First-principles data

| Formula | Symmetry | Case | Method | Remark | Result |
|---|---|---|---|---|---|
| PaN(111) covered by Bi(0001) | - | - | r2SCAN+rVV10 | - | interface separation energy 2.01 J/m2; shortest nearest-neighbor distance across the interface 3.27 Å; contact potential difference V_CPD 1.00 eV |
| CaPtGa6 | P4/mmm | - | DFT-r2SCAN | - | C11 121 GPa; C12 42.8 GPa; C13 71.3 GPa; C33 122 GPa; C44 28.8 GPa; C66 23.1 GPa |
| As2 Au3 Rb3 | #166 | - | r2SCAN+rVV10 | - | modulus of elasticity in shear 10 GPa; modulus of elasticity 27 GPa |
| Ca3Zr electrode on amorphous Al2O3 | - | - | DFT-r2SCAN | a learned potential made the glass; this method failed a lab check: effective work function on HfO₂ | eWF 3.418 eV |
| N2 Ti3 W1 | #44 | - | DFT-PBEsol | doubtful: the average over energy may be far from the value at the Fermi level itself, and can even change the other way | density of states within about 0.2 eV of the Fermi energy 0.699 states/eV per atom |
| Ge1 Mg2 Si1 Sr2 | #99 | - | DFT-r2SCAN | - | bulk/shear modulus ratio 1.32; longitudinal sound velocity 5.10 km/s; transverse speed of sound 3.13 km/s; Debye sound velocity v_D 3.46 km/s; Debye temperature θ_D 348 K; minimum lattice thermal conductivity κ_min 0.72 W/m·K |
| Al3 Mo1 Sc4 | #139 | - | DFT-r2SCAN | - | CIE 1976 lightness 77; CIELAB a* 2; color parameter b* -2; chroma (C*_ab) 3 |
| Mg3 Zn11 | #71 | - | DFT-r2SCAN | - | wavelength of the dip in reflectivity 660 nm; reflectance at the dip 74 % |
| Ga3 In2 P3 S3 | #25 | - | DFT-r2SCAN | - | modulus of elasticity in shear 27.2 GPa; modulus of elasticity 69.2 GPa; Poisson's ratio (μ) 0.27; ρ 4.09 g/cm^3; bulk modulus under hydrostatic loading 50.8 GPa; universal anisotropy factor A_U 1.7 |
| Ir1 Mg1 Rh1 Sn1 | #216 | - | DFT-r2SCAN | - | N(E_F) with SOC 0.43 per eV per atom |
| As3 Ge1 La8 Se4(10-11) slab | #166 | a half-occupied layer of La termination above GeAsSe2, 4 La and As2Se2 and, on the other side, a half-occupied layer of La termination above As2Se2, 4 La and GeAsSe2 | r2SCAN+rVV10 | - | mean surface energy γ 1.45 J/m2; directionally averaged mean tensile surface stress f 0.1 N/m |
| β-Al0.5In0.25Ga1.25O3/β-Ga2O3 on β-Ga2O3(001) | - | - | a dielectric-dependent hybrid + spin-orbit coupling | - | conduction band discontinuity ΔE_c (positive if higher in β-Ga2O3) -0.185 eV; theoretical energy gap of β-Al0.5In0.25Ga1.25O3 5.159 eV; theoretical energy gap of β-Ga2O3 5.041 eV |